* TaV2Fe3 (P4/mmm): r²SCAN T_Curie 1170 K, mean-field ordering temperature 1560 K, paramagnetic Curie temperature θp -2300 K, width of the magnon spectrum 709 meV
* KMo(SO₄)₂ (P-3): r2SCAN+U T_Curie 5.0 K, mean-field ordering temperature 10 K, paramagnetic Curie temperature θp 10 K, width of the magnon spectrum 2.7 meV
* intermetallic TiV₅Ru₆ (Immm): r²SCAN T_Curie 350 K, mean-field ordering temperature 413 K, paramagnetic Curie temperature θp 407 K, width of the magnon spectrum 535 meV
* MgFeV(P₂O₇)₂ (P1): r2SCAN+U T_Curie 8.8 K, mean-field ordering temperature 13 K, paramagnetic Curie temperature θp -12 K, width of the magnon spectrum 4.0 meV, spin-wave stiffness coefficient 18 meV Å², exchange stiffness constant 0.08 pJ/m